Computed values

Sn$_{6}$SiO$_{8}$(100) surface (#216) (outermost layer 2 O, subsurface Sn, from the bulk band edges) was studied in HSE06, where its E$_{vac}$ − E$_{VBM}$ equals 5.5 eV.

Within BLYP+D3(BJ), orthorhombic Cd3SSeTe (Imm2) is found to have a formation enthalpy of -0.5 eV atom⁻¹.

Within r2SCAN, Hf$_{2}$TiRu (#123) is found to have a V/N of 18 Å³/atom.

Li5PSe4F2 (Amm2) was studied in r2SCAN, where its effective hole mass parallel to b equals 0.57 m₀, its hole effective mass along the a axis equals 2.2 m₀ and its m$_{h}$* along c equals 2.5 m₀.

Ba4Ni (Pm-3m) was studied in PBEsol+DMFT, where its calculated band gap E$_{g}$ equals 0.0 eV.

Within r2SCAN, ZrNbRh$_{6}$ (#194) is found to have a lightness (L*) of 81, an a* (CIELAB colour) of -1, a b* coordinate in CIELAB colour space of -3 and a C* (CIELAB color) of 3.

Within r²SCAN+rVV10, C$_{6}$H$_{6}$O$_{4}$ (#11) is found to have an average C Bader charge of 0.53 e, an average H Bader charge of 0.06 e and an average O Bader charge of -0.88 e.

MgPt4PdSb (P4/mmm) was studied in MACE-MPA-0 (machine-learned potential), where its V/N equals 17 Å³/atom.

Within r2SCAN, Hf2MnCo6 (Fmmm) is found to have a relative change in magnetic moment per unit volumetric strain, (dM/M)/(dV/V) of 0.92 and a bulk modulus B of 169 GPa.

YMnNiSi$_{2}$ (#119) was studied in r2SCAN, where its resistivity × MFP, worst axis equals 21.3 ×10⁻¹⁶ Ω m² and its spin polarisation of the current equals 79 %.

Within r²SCAN+rVV10, Zr$_{3}$BiTe (#11) is found to have an electronic density of states N(E$_{F}$) with SO coupling of 0.57 per eV per atom.

hexagonal MnNiGa (P63/mmc) was studied in r2SCAN, where its spectral width of the indefinite-permittivity range equals 0.00 eV and its ⟨ε$_{2}$^inter⟩ (800–2500 nm) equals 13.

Sb on Ge's site in Dy3AgGeS7 (P63) was studied in r²SCAN with HSE06 band edges, where its zero-phonon line energy E$_{ZPL}$ for capture of a hole by the defect with charge 0 equals 1.67 eV, its Franck-Condon shift d$_{FC}$ for capture of a hole by a center of charge 0 equals 0.50 eV, its average phonon energy ⟨ħω⟩ for hole trapping at a defect of charge 0 equals 30 meV, its lower bound on the Huang–Rhys factor S for hole capture in charge state 0 equals 16.7, its classical hole capture barrier from the configuration coordinate diagram (initial charge 0) equals 0.67 eV and its emission peak energy for radiative hole capture in charge state 0 equals 1.16 eV.

Mg$_{2}$AlB$_{6}$ (#55) was studied in r2SCAN, where its V$_{zz}$ at the Al nucleus equals 0.49 ×10²¹ V/m², its electric field gradient asymmetry η at the aluminum nucleus equals 0.17, its magnitude of the Al quadrupole coupling constant equals 1.75 MHz and its highest Al NQR frequency equals 0.522 MHz.

monolayer antimonene on Tl(0001) was studied in r²SCAN+rVV10, where its unrelaxed work of separation W$_{sep}$ equals 0.498 J/m2, its interlayer distance equals 3.065 Å and its WF of the contact equals 3.606 eV.

As$_{4}$Se$_{5}$ (#11) was studied in PBEsol+D3 (remark: doubtful: it includes the strain energy of another functional's geometry), where its formation enthalpy equals 0.0 eV atom⁻¹.